According to DFT (r2SCAN), FeCoAlGe (F-43m) has a nearest neighbours (Co–Al) of 2.46 Å and a nearest neighbours (Fe–Ge) of 2.46 Å.

According to DFT (r2SCAN), Y4Si2O7S3 (I4_1/amd) has an electron effective mass of 1.50 electron masses.

At the rMS-RPBEl level, Cu2Au (Immm) (on the lattice of Pd2Au) shows a calculated band gap of 0.00 eV.

At the G0W0@r2SCAN (with r2SCAN's spin-orbit coupling added) level, La4Ti3O12 (R-3) shows a calculated excess of the least direct gap over the band gap by G0W0 with spin-orbit coupling of 0.00 eV.

According to hybrid DFT (HSE06), Rb2PdOSe (Imm2) has a lattice constant a of 3.411 Å, a lattice constant b of 9.978 Å, a lattice constant c of 7.122 Å, a density of 5.101 g/cm³, a mean distance to the nearest neighbour of 2.488 Å and a shortest distance from Pd to its first shell of neighbours of 2.169 Å.

At the DFT (r2SCAN) level, Sr4SnO6 (R-3c) (at 300 K) shows a lattice thermal conductivity (a) of 3.0 W/(m K), a lattice thermal conductivity (b) of 3.0 W/(m K) and a lattice thermal conductivity (c) of 4.7 W/(m K).

At the DFT (PBEsol) level, Pb2Hg2ZnTe5 (I-4m2) (on the lattice of Cd2Hg2ZnTe5) (remark: doubtful) shows an electron effective mass of 0.50 electron masses.

According to DFT (r2SCAN), a (1 1 0)-oriented CoPt2 surface (I4/mmm) (9.6 Å film) has a magnetic moment of 0.93 μB per atom.

According to DFT (r2SCAN), GaAlNP (P3m1) (-2.25% uniaxial strain along [11-20], other dimensions held) has a lowest optical phonon at the zone centre (negative if imaginary) of 71.09 cm⁻¹.

At the hybrid DFT (HSE06) level, ZnBi2O6 (Pnnm) shows an onset of strong absorption (10 per μm) of 1.897 eV, a reflectance at 589 nm of 23.24 %, a refractive index at 589 nm of 2.727, an extinction coefficient at 589 nm of 0.566, a refractive index at 193 nm of 1.781 and an extinction coefficient at 193 nm of 0.604.

At the r2SCAN+U+rVV10 level, CsCu2TcCl8 (C2/m) shows a nearest neighbours (Cu–Cl) of 2.15 Å, a nearest neighbours (Tc–Cl) of 2.36 Å and a nearest neighbours (Cs–Cl) of 3.50 Å.

According to DFT (r2SCAN), ordered Mg0.2Zn0.8S (P3m1) has a largest shear thickness coupling k2 of 1.4 %, a largest clamped film e31f of 0.27 C/m² and a largest harvesting figure of 1.0 GPa.